DFT results

At the HSE06 hybrid DFT level, CsTlPaCl<sub>6</sub> [P-31c] shows a computed band-gap energy of 2.99 eV.
At the r2SCAN meta-GGA level, Ca<sub>2</sub>Au<sub>4</sub>Ga<sub>3</sub>Sb [P-4m2] shows an imaginary dielectric function ε<sub>2</sub> (interband only) at 0.5 eV of 75, an imaginary dielectric function ε<sub>2</sub> (interband only) at 0.75 eV of 39, an imaginary dielectric function ε<sub>2</sub> (interband only) at 1 eV of 32, an imaginary dielectric function ε<sub>2</sub> (interband only) at 1.25 eV of 23, an imaginary dielectric function ε<sub>2</sub> (interband only) at 1.5 eV of 19 and an imaginary dielectric function ε<sub>2</sub> (interband only) at 2 eV of 13.
At the r2SCAN meta-GGA level, ZnHfN2 [P3m1] shows a K<sub>0</sub> of 200 GPa.
At the r2SCAN meta-GGA level, FrCuF<sub>5</sub> [Immm] (remark: without LO-TO splitting) shows a highest-frequency Γ mode without LO–TO splitting of 658 1/cm.